Calculated properties

When Rh2WO6 in P42/mnm is calculated with r2SCAN+SOC (remark: The undoped crystal's own electrons and holes change the coefficient by 10 μV/K or more up to 10²⁰ per cm³ at 300 K, up to 10²¹ at 600 K and up to 10²¹ at 900 K, and the second set's often at heavier doping and lower temperature too. Those values, of which some even have their sign reversed, hang on the gap, and on giving electrons and holes the same relaxation time. r2SCAN usually makes a gap too narrow. HSE06 gives these bands a gap of 1.21 eV), the undoped carriers of each sign (300 K) is 2.9e+19 per cm³, the undoped carriers of each sign (600 K) is 1.2e+20 per cm³ and the undoped carriers of each sign (900 K) is 2.8e+20 per cm³. When Ge3Te2Se in C2/m is calculated with r2SCAN+SOC (remark: The undoped crystal's own electrons and holes change the coefficient by 10 μV/K or more up to 10¹⁸ per cm³ at 300 K, up to 10¹⁹ at 600 K and up to 10²⁰ at 900 K, and the second set's often at heavier doping and lower temperature too. Those values hang on the gap, and on giving electrons and holes the same relaxation time. r2SCAN usually makes a gap too narrow. HSE06 gives these bands a gap of 0.31 eV), the undoped carriers of each sign (300 K) is 2.8e+17 per cm³, the undoped carriers of each sign (600 K) is 4.1e+18 per cm³ and the undoped carriers of each sign (900 K) is 2.1e+19 per cm³. When Ba3Ta2S8 in P2/m is calculated with HSE06+SOC, the undoped carriers of each sign (900 K) is 1.8e+16 per cm³. We ran HSE06+SOC on Li4SrP2 in R-3m and found that its undoped carriers of each sign (900 K) is 4.8e+15 per cm³. When α-zirconium nitride iodide is calculated with r2SCAN+SOC, the undoped carriers of each sign (900 K) is 6.4e+15 per cm³. When SrCaMgSbP in Cmc21 is calculated with HSE06+SOC, the undoped carriers of each sign (900 K) is 1.1e+16 per cm³. We ran r2SCAN+SOC on Ag2CdGeTe4 in I-4 (remark: The undoped crystal's own electrons and holes change the coefficient by 10 μV/K or more up to 10¹⁸ per cm³ at 300 K, up to 10¹⁹ at 600 K and up to 10²⁰ at 900 K, and the second set's often at heavier doping and lower temperature too. Those values, of which some even have their sign reversed, hang on the gap, and on giving electrons and holes the same relaxation time. r2SCAN usually makes a gap too narrow. HSE06 gives these bands a gap of 0.61 eV) and found that its undoped carriers of each sign (300 K) is 4e+16 per cm³, its undoped carriers of each sign (600 K) is 1.5e+18 per cm³ and its undoped carriers of each sign (900 K) is 9e+18 per cm³. We ran HSE06+SOC on wurtz-stannite Ag2CdSnS4 and found that its undoped carriers of each sign (900 K) is 5.6e+15 per cm³. We ran r2SCAN+SOC on SrZnBi2 in I4/mmm (remark: The undoped crystal's own electrons and holes change the coefficient by 10 μV/K or more up to 10²⁰ per cm³ at 300 K, up to 10²¹ at 600 K and up to 10²¹ at 900 K, and the second set's often at heavier doping and lower temperature too. Those values, of which some even have their sign reversed, hang on the overlap, and on giving electrons and holes the same relaxation time. r2SCAN can close a real gap. HSE06 gives these bands no gap) and found that its undoped carriers of each sign (300 K) is 1.4e+20 per cm³, its undoped carriers of each sign (600 K) is 2.7e+20 per cm³ and its undoped carriers of each sign (900 K) is 4.3e+20 per cm³. When Ba3Hf2S7 in I4/mmm is calculated with r2SCAN+SOC (remark: The undoped crystal's own electrons and holes change the coefficient by 10 μV/K or more up to 10¹⁸ per cm³ at 900 K, and the second set's often at heavier doping and lower temperature too. Those values hang on the gap, and on giving electrons and holes the same relaxation time. r2SCAN usually makes a gap too narrow. HSE06 gives these bands a gap of 1.49 eV), the undoped carriers of each sign (600 K) is 5.2e+15 per cm³ and the undoped carriers of each sign (900 K) is 2.8e+17 per cm³. We ran r2SCAN+SOC on CdAlSbSe in R3m (remark: The undoped crystal's own electrons and holes change the coefficient by 10 μV/K or more up to 10¹⁸ per cm³ at 900 K, and the second set's often at heavier doping and lower temperature too. Those values hang on the gap, and on giving electrons and holes the same relaxation time. r2SCAN usually makes a gap too narrow. HSE06 gives these bands a gap of 1.06 eV) and found that its undoped carriers of each sign (600 K) is 6.9e+15 per cm³ and its undoped carriers of each sign (900 K) is 1.6e+17 per cm³. When MgCd4Se5 in R3m is calculated with HSE06+SOC, the undoped carriers of each sign (900 K) is 7.9e+14 per cm³. When AgAuGa2Te4 in I-4 is calculated with HSE06+SOC, the undoped carriers of each sign (300 K) is 1.7e+13 per cm³, the undoped carriers of each sign (600 K) is 1.8e+16 per cm³ and the undoped carriers of each sign (900 K) is 2.6e+17 per cm³. When In2S (diindium sulfide) in P31m is calculated with r2SCAN+SOC (remark: The undoped crystal's own electrons and holes change the coefficient by 10 μV/K or more up to 10²⁰ per cm³ at 300 K, up to 10²⁰ at 600 K and up to 10²¹ at 900 K, and the second set's often at heavier doping and lower temperature too. Those values hang on the overlap, and on giving electrons and holes the same relaxation time. r2SCAN can close a real gap. HSE06 gives these bands no gap), the undoped carriers of each sign (300 K) is 1.6e+20 per cm³, the undoped carriers of each sign (600 K) is 2.2e+20 per cm³ and the undoped carriers of each sign (900 K) is 3.1e+20 per cm³. We ran r2SCAN+SOC on SrLaTa2O3N3 in P1 and found that its undoped carriers of each sign (900 K) is 4.5e+16 per cm³. When Ca2Ag3AsO6 in C2/m is calculated with r2SCAN+SOC, the undoped carriers of each sign (900 K) is 2.5e+16 per cm³. We ran r2SCAN+SOC on YScO2Te in P21/m and found that its undoped carriers of each sign (900 K) is 9.4e+15 per cm³. When alpha-Na2MgPb is calculated with r2SCAN+SOC (remark: The undoped crystal's own electrons and holes change the coefficient by 10 μV/K or more up to 10²⁰ per cm³ at 300 K, up to 10²⁰ at 600 K and up to 10²⁰ at 900 K, and the second set's often at heavier doping and lower temperature too. Those values, of which some even have their sign reversed, hang on the overlap, and on giving electrons and holes the same relaxation time. r2SCAN can close a real gap. HSE06 gives these bands no gap), the undoped carriers of each sign (300 K) is 6.5e+19 per cm³, the undoped carriers of each sign (600 K) is 8.1e+19 per cm³ and the undoped carriers of each sign (900 K) is 1.1e+20 per cm³. We ran r2SCAN+SOC on ZnIn2SnP4 in I-42m and found that its undoped carriers of each sign (600 K) is 4.8e+14 per cm³ and its undoped carriers of each sign (900 K) is 3.4e+16 per cm³. We ran HSE06+SOC on Cd4TeSe2S in I-42m and found that its undoped carriers of each sign (900 K) is 2.8e+15 per cm³. We ran r2SCAN+SOC on BaCa2Bi2 in P-3m1 (remark: The undoped crystal's own electrons and holes change the coefficient by 10 μV/K or more up to 10¹⁸ per cm³ at 900 K, and the second set's often at heavier doping and lower temperature too. Those values hang on the gap, and on giving electrons and holes the same relaxation time. r2SCAN usually makes a gap too narrow. HSE06 gives these bands a gap of 1.18 eV) and found that its undoped carriers of each sign (600 K) is 3.9e+15 per cm³ and its undoped carriers of each sign (900 K) is 2.8e+17 per cm³. When LiMgAuSn in F-43m is calculated with r2SCAN+SOC (remark: The undoped crystal's own electrons and holes change the coefficient by 10 μV/K or more up to 10²⁰ per cm³ at 300 K, up to 10²¹ at 600 K and up to 10²¹ at 900 K, and the second set's often at heavier doping and lower temperature too. Those values, of which some even have their sign reversed, hang on the overlap, and on giving electrons and holes the same relaxation time. r2SCAN can close a real gap. HSE06 gives these bands no gap), the undoped carriers of each sign (300 K) is 1e+21 per cm³, the undoped carriers of each sign (600 K) is 1e+21 per cm³ and the undoped carriers of each sign (900 K) is 1.1e+21 per cm³. We ran r2SCAN+SOC on 6H-zinc monoselenide in P63mc and found that its undoped carriers of each sign (900 K) is 3.7e+14 per cm³. When Sn5SeS4 in C2/m is calculated with HSE06+SOC, the undoped carriers of each sign (300 K) is 1.1e+18 per cm³, the undoped carriers of each sign (600 K) is 1.1e+19 per cm³ and the undoped carriers of each sign (900 K) is 3.1e+19 per cm³.